First-principles data

[r2SCAN] antifluorite dimagnesium silicide: mean on-site force constant Φ_ii of Mg = 74 N/m, mean on-site force constant Φ_ii of Si = 116 N/m
[r2SCAN+rVV10] GaNaTe2 [No. 140]: mean on-site force constant Φ_ii of Na = 14 N/m, mean on-site force constant Φ_ii of Ga = 122 N/m, mean on-site force constant Φ_ii of Te = 89 N/m
[r2SCAN+U] Ce3B2O6Cl3 [No. 176]: mean on-site force constant Φ_ii of Ce = 158 N/m, mean on-site force constant Φ_ii of B = 618 N/m, mean on-site force constant Φ_ii of O = 301 N/m, mean on-site force constant Φ_ii of Cl = 63 N/m
[r2SCAN+rVV10] K4HgSb2 [R-3m]: mean on-site force constant Φ_ii of K = 22 N/m, mean on-site force constant Φ_ii of Hg = 90 N/m, mean on-site force constant Φ_ii of Sb = 72 N/m
[r2SCAN] La6TeO12 [No. 148]: mean on-site force constant Φ_ii of La = 203 N/m, mean on-site force constant Φ_ii of Te = 628 N/m, mean on-site force constant Φ_ii of O = 149 N/m
[r2SCAN+rVV10] PtMn3S8 [No. 166]: mean on-site force constant Φ_ii of Mn = 198 N/m, mean on-site force constant Φ_ii of Pt = 322 N/m, mean on-site force constant Φ_ii of S = 145 N/m
[r2SCAN+rVV10] MgCaSrP2 [No. 36]: mean on-site force constant Φ_ii of Sr = 69 N/m, mean on-site force constant Φ_ii of Ca = 91 N/m, mean on-site force constant Φ_ii of Mg = 104 N/m, mean on-site force constant Φ_ii of P = 105 N/m
[r2SCAN+U] Na2UF6 [Immm]: mean on-site force constant Φ_ii of Na = 41 N/m, mean on-site force constant Φ_ii of U = 418 N/m, mean on-site force constant Φ_ii of F = 95 N/m
[r2SCAN+rVV10] ThLi2Cs2Te4 [No. 12]: mean on-site force constant Φ_ii of Cs = 25 N/m, mean on-site force constant Φ_ii of Li = 37 N/m, mean on-site force constant Φ_ii of Th = 134 N/m, mean on-site force constant Φ_ii of Te = 68 N/m
[r2SCAN] KCdZn2B2O6F [No. 163]: mean on-site force constant Φ_ii of K = 31 N/m, mean on-site force constant Φ_ii of Cd = 147 N/m, mean on-site force constant Φ_ii of Zn = 202 N/m, mean on-site force constant Φ_ii of B = 618 N/m, mean on-site force constant Φ_ii of O = 330 N/m, mean on-site force constant Φ_ii of F = 82 N/m
[r2SCAN] TiPdGe [P-62m]: mean on-site force constant Φ_ii of Ti = 114 N/m, mean on-site force constant Φ_ii of Pd = 134 N/m, mean on-site force constant Φ_ii of Ge = 178 N/m
[r2SCAN] monoclinic silicon diphosphate [No. 14]: mean on-site force constant Φ_ii of Si = 486 N/m, mean on-site force constant Φ_ii of P = 1081 N/m, mean on-site force constant Φ_ii of O = 434 N/m
[r2SCAN+U] ZnNiPt2O6 [Cmmm]: mean on-site force constant Φ_ii of Zn = 106 N/m, mean on-site force constant Φ_ii of Ni = 373 N/m, mean on-site force constant Φ_ii of Pt = 686 N/m, mean on-site force constant Φ_ii of O = 288 N/m
[r2SCAN] InSeO3F [No. 2]: mean on-site force constant Φ_ii of In = 272 N/m, mean on-site force constant Φ_ii of Se = 549 N/m, mean on-site force constant Φ_ii of O = 240 N/m, mean on-site force constant Φ_ii of F = 103 N/m
[r2SCAN+U] MnSrBaO4 [No. 107]: mean on-site force constant Φ_ii of Ba = 149 N/m, mean on-site force constant Φ_ii of Sr = 115 N/m, mean on-site force constant Φ_ii of Mn = 334 N/m, mean on-site force constant Φ_ii of O = 146 N/m
[r2SCAN] Li6CuB4O10 [P-1]: mean on-site force constant Φ_ii of Li = 78 N/m, mean on-site force constant Φ_ii of Cu = 235 N/m, mean on-site force constant Φ_ii of B = 643 N/m, mean on-site force constant Φ_ii of O = 361 N/m
[r2SCAN+rVV10] CaLa2Se4 [P2/m]: mean on-site force constant Φ_ii of Ca = 65 N/m, mean on-site force constant Φ_ii of La = 122 N/m, mean on-site force constant Φ_ii of Se = 77 N/m
[r2SCAN] bismuth metaphosphate [No. 14]: mean on-site force constant Φ_ii of Bi = 175 N/m, mean on-site force constant Φ_ii of P = 1020 N/m, mean on-site force constant Φ_ii of O = 379 N/m
[r2SCAN+rVV10] C2H4LiNaO5 [No. 2]: mean on-site force constant Φ_ii of Na = 60 N/m, mean on-site force constant Φ_ii of Li = 86 N/m, mean on-site force constant Φ_ii of H = 232 N/m, mean on-site force constant Φ_ii of C = 922 N/m, mean on-site force constant Φ_ii of O = 445 N/m
[r2SCAN+rVV10] SbSe2 [No. 12]: mean on-site force constant Φ_ii of Sb = 99 N/m, mean on-site force constant Φ_ii of Se = 99 N/m
[r2SCAN+rVV10] PrK2Cl5 [No. 62]: mean on-site force constant Φ_ii of K = 32 N/m, mean on-site force constant Φ_ii of Pr = 155 N/m, mean on-site force constant Φ_ii of Cl = 57 N/m
[r2SCAN+rVV10] cobaltous sulfide [No. 12]: mean on-site force constant Φ_ii of Co = 176 N/m, mean on-site force constant Φ_ii of S = 155 N/m
[r2SCAN+rVV10] ytterbium oxide chloride [No. 166]: mean on-site force constant Φ_ii of Yb = 237 N/m, mean on-site force constant Φ_ii of O = 187 N/m, mean on-site force constant Φ_ii of Cl = 81 N/m
[r2SCAN] dipotassium magnesium dicarbonate [No. 166]: mean on-site force constant Φ_ii of K = 61 N/m, mean on-site force constant Φ_ii of Mg = 140 N/m, mean on-site force constant Φ_ii of C = 885 N/m, mean on-site force constant Φ_ii of O = 384 N/m
[r2SCAN+U] MoVSrO6 [No. 1]: mean on-site force constant Φ_ii of Sr = 92 N/m, mean on-site force constant Φ_ii of V = 411 N/m, mean on-site force constant Φ_ii of Mo = 614 N/m, mean on-site force constant Φ_ii of O = 225 N/m
[r2SCAN] TlBS2 [No. 166]: mean on-site force constant Φ_ii of Tl = 25 N/m, mean on-site force constant Φ_ii of B = 243 N/m, mean on-site force constant Φ_ii of S = 181 N/m
[r2SCAN] lithium zinc thiophosphate [No. 82]: mean on-site force constant Φ_ii of Li = 46 N/m, mean on-site force constant Φ_ii of Zn = 107 N/m, mean on-site force constant Φ_ii of P = 375 N/m, mean on-site force constant Φ_ii of S = 162 N/m
[r2SCAN+rVV10] ZnCs3Br5 [No. 140]: mean on-site force constant Φ_ii of Cs = 26 N/m, mean on-site force constant Φ_ii of Zn = 115 N/m, mean on-site force constant Φ_ii of Br = 48 N/m
[r2SCAN] copper(II) metavanadate [No. 15]: mean on-site force constant Φ_ii of Cu = 190 N/m, mean on-site force constant Φ_ii of V = 732 N/m, mean on-site force constant Φ_ii of O = 251 N/m
[r2SCAN] Mg3PtO8B2 [No. 12]: mean on-site force constant Φ_ii of Mg = 167 N/m, mean on-site force constant Φ_ii of Pt = 740 N/m, mean on-site force constant Φ_ii of B = 622 N/m, mean on-site force constant Φ_ii of O = 329 N/m
[r2SCAN+rVV10] α-dilanthanum trisulfide: mean on-site force constant Φ_ii of La = 125 N/m, mean on-site force constant Φ_ii of S = 92 N/m
[r2SCAN+U] YMn3B4O12 [No. 146]: mean on-site force constant Φ_ii of Y = 198 N/m, mean on-site force constant Φ_ii of Mn = 308 N/m, mean on-site force constant Φ_ii of B = 604 N/m, mean on-site force constant Φ_ii of O = 331 N/m